With DD-r2SCANH with spin-orbit coupling, we obtain for calcite LuBO3 (R-3c) a DD-r²SCANH E<sub>g</sub>(min. direct) − E<sub>g</sub>(fundamental) of 0.33 eV. With DD-r2SCANH, we obtain for Mg(HSO<sub>4</sub>)<sub>2</sub> (#14) a DD-r²SCANH E<sub>g</sub>(min. direct) − E<sub>g</sub>(fundamental) of 0.06 eV. With DD-r2SCANH with spin-orbit coupling, we obtain for brannerite-type CdV<sub>2</sub>O<sub>6</sub> a DD-r²SCANH E<sub>g</sub>(min. direct) − E<sub>g</sub>(fundamental) of 0.06 eV. Calculations on Na<sub>5</sub>(CN<sub>2</sub>)<sub>2</sub>(N<sub>3</sub>) (#139) with DD-r2SCANH yield a DD-r²SCANH E<sub>g</sub>(min. direct) − E<sub>g</sub>(fundamental) of 0.00 eV. Calculations on LiGaRh<sub>4</sub>O<sub>8</sub> (#216) with DD-r2SCANH with spin-orbit coupling yield a DD-r²SCANH E<sub>g</sub>(min. direct) − E<sub>g</sub>(fundamental) of 0.00 eV. With DD-r2SCANH with spin-orbit coupling, we obtain for CsAuH<sub>2</sub> (#123) a DD-r²SCANH E<sub>g</sub>(min. direct) − E<sub>g</sub>(fundamental) of 0.76 eV. With DD-r2SCANH with spin-orbit coupling, we obtain for K<sub>2</sub>GeCl<sub>6</sub> (#87) a DD-r²SCANH E<sub>g</sub>(min. direct) − E<sub>g</sub>(fundamental) of 0.00 eV. Calculations on RbAs<sub>4</sub>O<sub>6</sub>I (#191) with DD-r2SCANH with spin-orbit coupling yield a DD-r²SCANH E<sub>g</sub>(min. direct) − E<sub>g</sub>(fundamental) of 0.58 eV. Calculations on Y(OH)<sub>2</sub>F (#2) with DD-r2SCANH with spin-orbit coupling yield a DD-r²SCANH E<sub>g</sub>(min. direct) − E<sub>g</sub>(fundamental) of 0.02 eV. With DD-r2SCANH with spin-orbit coupling, we obtain for WMo<sub>2</sub>Se<sub>6</sub> (#189) a DD-r²SCANH E<sub>g</sub>(min. direct) − E<sub>g</sub>(fundamental) of 0.01 eV. With DD-r2SCANH with spin-orbit coupling, we obtain for Cu<sub>4</sub>TiS<sub>4</sub> (#121) a DD-r²SCANH E<sub>g</sub>(min. direct) − E<sub>g</sub>(fundamental) of 0.31 eV. Calculations on RbScSiO4 (P63) with DD-r2SCANH with spin-orbit coupling yield a DD-r²SCANH E<sub>g</sub>(min. direct) − E<sub>g</sub>(fundamental) of 0.05 eV. With DD-r2SCANH with spin-orbit coupling, we obtain for GaSeBr (P3m1) a DD-r²SCANH E<sub>g</sub>(min. direct) − E<sub>g</sub>(fundamental) of 0.00 eV. With DD-r2SCANH with spin-orbit coupling, we obtain for ZnInAlTe<sub>4</sub> (#82) a DD-r²SCANH E<sub>g</sub>(min. direct) − E<sub>g</sub>(fundamental) of 0.30 eV. With DD-r2SCANH, we obtain for jadeite (NaAlSi<sub>2</sub>O<sub>6</sub>) (#15) a DD-r²SCANH E<sub>g</sub>(min. direct) − E<sub>g</sub>(fundamental) of 0.00 eV. With DD-r2SCANH with spin-orbit coupling, we obtain for LuScS<sub>3</sub> (#161) a DD-r²SCANH E<sub>g</sub>(min. direct) − E<sub>g</sub>(fundamental) of 0.18 eV. With DD-r2SCANH with spin-orbit coupling, we obtain for Rb<sub>2</sub>LaClF<sub>4</sub> (#123) a DD-r²SCANH E<sub>g</sub>(min. direct) − E<sub>g</sub>(fundamental) of 0.00 eV. With DD-r2SCANH with spin-orbit coupling, we obtain for La2NbReN6 (R3) a DD-r²SCANH E<sub>g</sub>(min. direct) − E<sub>g</sub>(fundamental) of 0.17 eV. Calculations on Rb<sub>2</sub>HfOF<sub>4</sub> (#12) with DD-r2SCANH with spin-orbit coupling yield a DD-r²SCANH E<sub>g</sub>(min. direct) − E<sub>g</sub>(fundamental) of 0.02 eV. With DD-r2SCANH with spin-orbit coupling, we obtain for LiLuMgN<sub>2</sub> (#156) a DD-r²SCANH E<sub>g</sub>(min. direct) − E<sub>g</sub>(fundamental) of 0.64 eV. Calculations on Ba3I5Cl (Amm2) with DD-r2SCANH with spin-orbit coupling yield a DD-r²SCANH E<sub>g</sub>(min. direct) − E<sub>g</sub>(fundamental) of 0.00 eV. Calculations on PbBrCl (#62) with DD-r2SCANH with spin-orbit coupling yield a DD-r²SCANH E<sub>g</sub>(min. direct) − E<sub>g</sub>(fundamental) of 0.17 eV. With DD-r2SCANH with spin-orbit coupling, we obtain for Li2CdSnS4 (Pmn21) a DD-r²SCANH E<sub>g</sub>(min. direct) − E<sub>g</sub>(fundamental) of 0.00 eV. With DD-r2SCANH with spin-orbit coupling, we obtain for GaAlTe3 (Cc) a DD-r²SCANH E<sub>g</sub>(min. direct) − E<sub>g</sub>(fundamental) of 0.24 eV. With DD-r2SCANH with spin-orbit coupling, we obtain for BaScInBr<sub>6</sub> (#4) a DD-r²SCANH E<sub>g</sub>(min. direct) − E<sub>g</sub>(fundamental) of 0.07 eV. Calculations on Si4O7(OH)2 (P21) with DD-r2SCANH yield a DD-r²SCANH E<sub>g</sub>(min. direct) − E<sub>g</sub>(fundamental) of 0.03 eV. Calculations on cubic perovskite CsPbBr<sub>3</sub> with DD-r2SCANH with spin-orbit coupling yield a DD-r²SCANH E<sub>g</sub>(min. direct) − E<sub>g</sub>(fundamental) of 0.00 eV. Calculations on 2H-WSe<sub>2</sub> with DD-r2SCANH with spin-orbit coupling yield a DD-r²SCANH E<sub>g</sub>(min. direct) − E<sub>g</sub>(fundamental) of 0.25 eV. With DD-r2SCANH with spin-orbit coupling, we obtain for LuCuO<sub>2</sub> (#166) a DD-r²SCANH E<sub>g</sub>(min. direct) − E<sub>g</sub>(fundamental) of 0.13 eV. Calculations on MoAs<sub>2</sub>Te<sub>2</sub> (#156) with DD-r2SCANH with spin-orbit coupling yield a DD-r²SCANH E<sub>g</sub>(min. direct) − E<sub>g</sub>(fundamental) of 0.00 eV. Calculations on RbTlCl<sub>2</sub> (#225) with DD-r2SCANH with spin-orbit coupling yield a DD-r²SCANH E<sub>g</sub>(min. direct) − E<sub>g</sub>(fundamental) of 0.47 eV. Calculations on stephanite (Ag<sub>5</sub>SbS<sub>4</sub>) with DD-r2SCANH with spin-orbit coupling yield a DD-r²SCANH E<sub>g</sub>(min. direct) − E<sub>g</sub>(fundamental) of 0.01 eV.